DFT results

According to r2SCAN, SrMgSi [Pnma, No. 62] has an energy above hull of 12 meV/atom, a cohesive energy of 3.19 eV/atom and a density of 3.05 g/cm³.
At the r2SCAN+U level, PbCoOsO6 [P312, No. 149] shows an energy above hull of 31 meV/atom, a density of 8.01 g/cm³ and a formation energy with spin-orbit coupling of -1.183 eV/atom.
According to r2SCAN+U+rVV10, NaTlNiCl6 [P-31c, No. 163] has an energy above hull of 2 meV/atom, a density of 3.87 g/cm³ and a formation energy with spin-orbit coupling of -1.179 eV/atom.
At the r2SCAN level, La3O3S [R-3, No. 148] shows an energy above hull of 20 meV/atom, a cohesive energy of 6.65 eV/atom and a density of 5.58 g/cm³.
At the r2SCAN+rVV10 level, Na2NpSbSe4 [P2/m] shows an energy above hull of 19 meV/atom, a cohesive energy of 3.82 eV/atom, a density of 5.74 g/cm³ and a formation energy with spin-orbit coupling of -1.195 eV/atom.
At the r2SCAN+rVV10 level, Na2Bi2US6 [C2/m, No. 12] shows an energy above hull of 24 meV/atom, a cohesive energy of 4.01 eV/atom, a density of 5.32 g/cm³ and a formation energy with spin-orbit coupling of -1.052 eV/atom.
At the r2SCAN+U level, RbSrPuBr6 [P-31c, No. 163] shows an energy above hull of 19 meV/atom and a density of 3.95 g/cm³.
According to r2SCAN, K2HfTeO6 [Fm-3m, No. 225] has an energy above hull of 0.0 meV/atom, a cohesive energy of 5.02 eV/atom, a density of 6.21 g/cm³ and a formation energy with spin-orbit coupling of -2.276 eV/atom.
According to r2SCAN+rVV10, FrNpTe2 [P63/mmc, No. 194] has an energy above hull of 0.0 meV/atom, a density of 7.09 g/cm³ and a formation energy with spin-orbit coupling of -1.348 eV/atom.
According to r2SCAN+rVV10, Tl2CuNpCl8 [P2/m] has an energy above hull of 92 meV/atom, a cohesive energy of 3.49 eV/atom, a density of 4.75 g/cm³ and a formation energy with spin-orbit coupling of -1.437 eV/atom.
According to r2SCAN+rVV10, Ba6Bi2P [P21/c, No. 14] has an energy above hull of 51 meV/atom, a cohesive energy of 3.45 eV/atom, a density of 5.10 g/cm³ and a formation energy with spin-orbit coupling of -0.994 eV/atom.
At the r2SCAN+U level, CaLaCoO4 [I4mm, No. 107] shows an energy above hull of 27 meV/atom and a density of 5.91 g/cm³.
According to r2SCAN+rVV10, C8H9NS [P21/c, No. 14] has an energy above hull of 137 meV/atom, a cohesive energy of 4.83 eV/atom and a density of 1.38 g/cm³.
According to r2SCAN, Sr6Mg2P [P21/c] has an energy above hull of 76 meV/atom, a cohesive energy of 2.27 eV/atom and a density of 2.53 g/cm³.
At the r2SCAN level, KRhSeS [R3m] shows an energy above hull of 20 meV/atom, a cohesive energy of 3.83 eV/atom and a density of 4.86 g/cm³.
According to r2SCAN+U, CsFePO4·6H2O [Imm2] has an energy above hull of 0.0 meV/atom and a density of 2.56 g/cm³.
According to r2SCAN, Na5GaO4 [Pbca, No. 61] has an energy above hull of 0.0 meV/atom, a cohesive energy of 3.66 eV/atom and a density of 3.05 g/cm³. Measurements on Na5GaO4 (Pbca) find a density of 3.04 g/cm³ (orthorhombic).
At the r2SCAN+rVV10 level, C19H16N2O2 [P-1, No. 2] shows an energy above hull of 222 meV/atom, a cohesive energy of 5.18 eV/atom and a density of 1.39 g/cm³.
According to r2SCAN+rVV10, RbK2NaBr4 [Cmcm] has an energy above hull of 56 meV/atom, a cohesive energy of 3.10 eV/atom and a density of 2.95 g/cm³.
At the r2SCAN+U+rVV10 level, Fe2(TeO3)Cl2 [P21/m, No. 11] shows an energy above hull of 5 meV/atom, a density of 4.40 g/cm³ and a formation energy with spin-orbit coupling of -1.310 eV/atom.
According to r2SCAN+rVV10, C8H6Br4 [P21/c, No. 14] has an energy above hull of 140 meV/atom, a cohesive energy of 4.55 eV/atom and a density of 2.77 g/cm³.
At the r2SCAN+rVV10 level, ammonium tetrafluoroaluminate [P42/mbc, No. 135] shows an energy above hull of 0.0 meV/atom, a cohesive energy of 4.32 eV/atom and a density of 2.53 g/cm³.
According to r2SCAN, La2ScCrS6 [P21/c, No. 14] has an energy above hull of 13 meV/atom, a cohesive energy of 5.39 eV/atom and a density of 4.35 g/cm³.
According to r2SCAN, LaCu4In [F-43m] has an energy above hull of 38 meV/atom, a cohesive energy of 3.88 eV/atom and a density of 8.45 g/cm³.